- CuZn2AlSe4 (space group I-42m): a search for surface states (r2SCAN) (remark: may differ on a face or cut of like energy) calculated energy depth to which empty surface states extend into the bandgap 0.00 eV, calculated in-gap extent of occupied surface states above the bulk VBM 0.00 eV, calculated energy range of the band gap covered by surface states 0.00 eV